r2SCAN+rVV10 gives ML hafnium disulfide on a rhenium(101̄0) electrode (remark: the sheet didn't stay whole) a unrelaxed work of separation of 2.249 J/m², a spacing of 1.75 Å, a work function of the contact of 4.817 eV and a change of vacuum level on adding the sheet of 0.276 eV.